Simulation summary

Compound; Symmetry; Case; Functional; Result
Sc4AsSb2Bi; P2/m; -; PET-OMAD-S (machine-learned potential); lowest optical-branch frequency at the BZ center (negative for an imaginary mode) 64.92 cm^-1
NaSc2BiO6; R3; -; SevenNet-0 (machine-learned potential); lowest optical-branch frequency at the BZ center (negative for an imaginary mode) 129.3 cm^-1
Al2In2NAs3; P3m1; in the In2Al2NP3 lattice; DFT-r2SCAN; lowest optical-branch frequency at the BZ center (negative for an imaginary mode) 36.16 cm^-1
Ca2Si3GeO10; P-1; -; DFT-PBEsol; "lowest optical-branch frequency at the BZ center (negative for an imaginary mode) 100.5 cm^-1; relative permittivity εr (electronic contribution, averaged over directions) 3.430; long-wavelength refractive index n∞ averaged over polarisation directions 1.852"
GaZn2AgBa; Imm2; under 1 GPa; DFT-PBEsol; lowest optical-branch frequency at the BZ center (negative for an imaginary mode) 36.41 cm^-1
V5Hf; Cmmm; -; DFT-PBEsol; lowest optical-branch frequency at the BZ center (negative for an imaginary mode) 49.24 cm^-1
Pd3Mg2Ca; P4/mmm; -; DFT-r2SCAN; lowest optical-branch frequency at the BZ center (negative for an imaginary mode) 75.77 cm^-1
OsNaF6; R-3; -; DFT-r2SCAN; lowest optical-branch frequency at the BZ center (negative for an imaginary mode) -64.21 cm^-1